DFT results

r²SCAN gives AuScS2 (R-3m, no. 166) a maximum directional lattice thermal conductivity at 300 K from the Boltzmann transport equation with r2SCAN of 9.56 W m-1 K-1.